DFT results

Within r²SCAN with HSE06 band edges, lithium on the zinc site (Li_Zn) in double perovskite lanthanum zinc titanate (at the chemical potential limit most favorable to the defect) is found to have a formation energy with Fermi level at valence band top (charge +1) of 0.87 eV and a formation energy with Fermi level at valence band top (charge -1) of 1.67 eV.